DFT results

MnNiCuGa (F-43m); DFT (r2SCAN); cell volume: 197.9 Å³; number of formula units Z: 4
manganese cadmium selenide MnCd₃Se₄ (P4̄2m); DFT (r2SCAN) (remark: doubtful: two programs disagree under PBEsol); conventional cell volume: 223.2 Å³; number of atoms in the cell: 8; volume per atom: 27.90 Å³
cesium lead tin bromide Cs₂PbSnBr₆ (P4/m); DFT-PBEsol; cell volume (Z = 1): 385.3 Å³
Gd6RuSi2S14 (P3); DFT (r2SCAN); volume of the unit cell (23 atoms): 482.8 Å³
AlCuSeTe (I2₁2₁2₁); hybrid DFT (HSE06); unit-cell volume (16 atoms): 394.8 Å³
ZrHfSiO₆ (P3m1); MACE-MPA-0 (machine-learned potential); unit cell volume: 90.88 Å³; number of formula units Z: 1
yttrium scandium bismuth sulfide Y₂Sc₂BiS₃ (Cmmm); PET-MAD-S 1.6 (machine-learned potential); volume of the conventional unit cell: 348.0 Å³; number of atoms in the cell: 16; volume per atom: 21.75 Å³
strontium metatantalate (C2/m); DFT (r2SCAN); conventional cell volume (Z = 2): 264.5 Å³